DFT results

Crystal & Method & Minimum interfacial distance [angstrom] & Interfacial dipole energy [eV] \\
\hline
PbTe(100) with a BP(100) overlayer & r²SCAN+rVV10 & 2.18 & 0.53 \\